Crystal & Space group & Method & Result \\
\hline
MnLiSe2 & P-3m1 & r2SCAN & conventional cell volume 75.84 Å³; number of atoms in the cell 4 \\
Ga2TeS2 & I41md & r2SCAN & unit-cell volume (Z = 4) 521.2 Å³ \\